Simulation summary

With r2SCAN, we obtain for tetragonal Au1 Ni2 Zn4 (I4/mmm) a mean Ni Bader volume of 13.7 Å³, a mean Au Bader volume of 19.9 Å³ and a mean Zn Bader volume of 13.2 Å³. Calculations on beta-NbO(PO4) (Pnma) with r2SCAN yield a mean Nb Bader volume of 8.9 Å³, a mean P Bader volume of 2.8 Å³ and a mean O Bader volume of 16.5 Å³. Calculations on orthorhombic Co1 Ti5 (Cmcm) with r2SCAN yield a mean Ti Bader volume of 14.7 Å³ and a mean Co Bader volume of 21.9 Å³. With r2SCAN, we obtain for monoclinic Ca1 Cd2 O6 Te1 (P21/c) a mean Ca Bader volume of 11.3 Å³, a mean Cd Bader volume of 14.7 Å³, a mean Te Bader volume of 8.4 Å³ and a mean O Bader volume of 13.1 Å³. Calculations on cubic Au1 S8 Zr4 (F-43m) with r2SCAN yield a mean Au Bader volume of 24.8 Å³, a mean Zr Bader volume of 12.7 Å³ and a mean S Bader volume of 27.7 Å³. With r2SCAN+rVV10, we obtain for tetragonal Cl10 K4 O1 Ru2 (I4/mmm) a mean K Bader volume of 20.4 Å³, a mean Ru Bader volume of 12.2 Å³, a mean O Bader volume of 11.9 Å³ and a mean Cl Bader volume of 29.0 Å³. Calculations on monoclinic Au1 Mg1 Pt1 (Cm) with r2SCAN yield a mean Mg Bader volume of 5.3 Å³, a mean Pt Bader volume of 22.7 Å³ and a mean Au Bader volume of 20.6 Å³. Calculations on trigonal At1 Ba1 Co1 O6 (P312) with r2SCAN+U yield a mean Ba Bader volume of 26.0 Å³, a mean Co Bader volume of 7.2 Å³, a mean At Bader volume of 11.8 Å³ and a mean O Bader volume of 15.1 Å³. With r2SCAN, we obtain for tetragonal Al1 Ru1 Sc1 Zr1 (P4mm) a mean Sc Bader volume of 11.0 Å³, a mean Zr Bader volume of 15.0 Å³, a mean Ru Bader volume of 23.8 Å³ and a mean Al Bader volume of 22.4 Å³. Calculations on tetragonal Cl4 K2 Se1 (I4/mmm) with r2SCAN+rVV10 yield a mean K Bader volume of 20.6 Å³, a mean Se Bader volume of 27.9 Å³ and a mean Cl Bader volume of 31.9 Å³. With r2SCAN, we obtain for orthorhombic Al16 La2 Pd9 (Immm) a mean La Bader volume of 22.1 Å³, a mean Pd Bader volume of 29.4 Å³ and a mean Al Bader volume of 9.2 Å³. With r2SCAN+U, we obtain for orthorhombic Cd1 O10 P2 V2 (Fdd2) a mean Cd Bader volume of 14.8 Å³, a mean V Bader volume of 7.2 Å³, a mean P Bader volume of 2.7 Å³ and a mean O Bader volume of 13.0 Å³.